r2SCAN run on AgHF₂ (space group Amm2) finished: cell volume (Z = 2) = 103.5 Å³
r2SCAN run on Ag₃P₁₁ (space group Cm) finished: cell volume (28 atoms) = 575.1 Å³, volume per atom = 20.54 Å³
optB88-vdW run on Cd2Hg2SeS2Te (space group Pm) finished: volume of the conventional unit cell = 241.4 Å³, number of atoms in the cell = 8, volume per atom = 30.18 Å³
r²SCAN+D3(BJ) run on CSe₂ (space group C222₁) finished: conventional cell volume = 491.2 Å³, number of atoms in the cell = 24